AuPS4 (P-1) | r²SCAN+rVV10 | relative change in cell parameter a (%) for a relative volume change of 1%: 0.30 | percentage b-axis strain at 1% volumetric strain: 0.30 | percent c-axis strain at 1% volumetric strain: 0.52
trigonal MgSnVF₆ (No. 163) | r²SCAN with spin–orbit coupling | μ_orb of V (spins ∥ c): -0.028 Bohr magnetons | μ_orb of V (spins ∥ [1 1̄ 0]): -0.027 Bohr magnetons
cubic MgFe₂O₄ (No. 227) | r2SCAN meta-GGA | maximum magnetic moment on an individual atom: 3.92 Bohr magnetons | saturation magnetisation μ_0M_s: 0.00 T | E(lowest non-FM order) − E(FM): -26 meV per magnetic atom [experiment: ordered moment 2.48 μB (spinel, for Fe, Fe3+ on octahedral B site, 14 mol% Mg on A sites, neutron diffraction), saturation magnetisation 0.139 T (inverse spinel)]
monoclinic C₁₀H₁₀N₂NiS₈ (No. 14) | r²SCAN+rVV10 | electric field gradient (EFG) V_zz at nitrogen nuclei: -6.00 ×10²¹ V/m² | asymmetry parameter η of the N EFG tensor: 0.21 | magnitude of the N quadrupole coupling constant: 2.97 MHz | highest N NQR frequency: 2.38 MHz | electric field gradient (EFG) V_zz at nickel nuclei: -12.0 ×10²¹ V/m² | asymmetry parameter η of the Ni EFG tensor: 0.55